{"formula": "hexagonal GaTe", "sg": "P63/mmc, no. 194", "case": "substitutional Br on the Te site, in the growth limit that most favours this defect", "xc": "r2SCAN+rVV10 with HSE06 band edges", "midgap formation energy [eV]": 1.09}
{"formula": "GaAl3N4", "sg": "Pm, no. 6", "case": "substitutional Si on the Al site, 1b site (1.0, 0.5, 0.5), under growth conditions most favorable to the defect", "xc": "r2SCAN with HSE06 band edges", "midgap formation energy [eV]": -0.23}
{"formula": "olivine-type Mg2SnS4", "case": "vacancy on the S sublattice, defect on 8d at 0.17, 0.5, 0.24, under the growth conditions where it forms most easily", "xc": "r2SCAN with HSE06 band edges", "remark": "further charges may be stable", "midgap formation energy [eV]": 1.24}
{"formula": "BiRhS", "sg": "P213, no. 198", "case": "substitutional Cl on the S site, in the growth limit that most favours this defect", "xc": "r2SCAN with HSE06 band edges", "remark": "further charges may be stable", "midgap formation energy [eV]": 0.62}
{"formula": "CdSnSbP", "sg": "Cc, no. 9", "case": "substitutional In on the Cd site, in the growth limit that most favours this defect", "xc": "r2SCAN+rVV10 with HSE06 band edges", "midgap formation energy [eV]": 0.17}
{"formula": "wurtzite CdSe", "case": "substitutional N on the Se site, in the growth limit that most favours this defect", "xc": "r2SCAN+rVV10 with HSE06 band edges", "remark": "further charges may be stable", "midgap formation energy [eV]": 2.93}
{"formula": "AlV3O9", "sg": "C2/c, no. 15", "case": "vacancy on the vanadium sublattice, at (0.12, 0.1, 0.18), Wyckoff 8f, defect E_form minimized over allowed chemical potentials", "xc": "r2SCAN with HSE06 band edges", "remark": "further charges may be stable", "midgap formation energy [eV]": 5.14}
{"formula": "Ba5SnTe6", "sg": "C2/m, no. 12", "case": "substitutional N on the Te site, most favourable growth environment for this defect, position 4i, (x, y, z) = (0.26, 0, 0.74)", "xc": "r2SCAN+rVV10 with HSE06 band edges", "remark": "further charges may be stable", "midgap formation energy [eV]": 4.08}
{"formula": "Ag3NbS4", "sg": "P-43m, no. 215", "case": "interstitial Ag, in the growth limit that most favours this defect", "xc": "r2SCAN+rVV10 with HSE06 band edges", "midgap formation energy [eV]": 0.98}
{"formula": "Sr3Mg2Cu2As4", "sg": "P-3m1, no. 164", "case": "substitutional C on the As site, 2d site at (1/3, 2/3, 0.61), at the chemical potential limit minimizing the defect formation energy", "xc": "r2SCAN with HSE06 band edges", "midgap formation energy [eV]": 2.17}
{"formula": "arsenopyrite-type RhP2", "sg": "P21/c, no. 14", "case": "substitutional O on the P site, lattice site 4e (0.34, 0.62, 0.13), growth environment where the defect forms most readily", "xc": "r2SCAN with HSE06 band edges", "remark": "further charges may be stable", "midgap formation energy [eV]": 1.68}
{"formula": "AgCd2AlTe4", "sg": "I-42m, no. 121", "case": "substitutional Si on the Al site, in the growth limit that most favours this defect", "xc": "r2SCAN+rVV10 with HSE06 band edges", "midgap formation energy [eV]": 0.63}
{"formula": "YAG (Y3Al5O12)", "sg": "Ia-3d", "case": "Mg on Al's site, site 16a at 0 0 0, in the growth that favours it most", "xc": "r2SCAN with HSE06 band edges", "midgap formation energy [eV]": -0.08}
{"formula": "cubic La2O3", "case": "interstitial La, in the growth limit that most favours this defect", "xc": "r2SCAN with HSE06 band edges", "midgap formation energy [eV]": -1.01}
{"formula": "bytízite (Cu3SbSe3)", "case": "vacancy on the Cu sublattice, 4c site at fractional coordinates (0.21, 0.25, 0.05), growth optimized for forming this defect", "xc": "r2SCAN with HSE06 band edges", "midgap formation energy [eV]": -0.28}
{"formula": "α-Mg2C3", "case": "substitutional N on the C site, 4g position, fractional coordinates 0.21, 0.88, 0, growth environment where the defect forms most readily", "xc": "r2SCAN with HSE06 band edges", "remark": "further charges may be stable", "midgap formation energy [eV]": 0.98}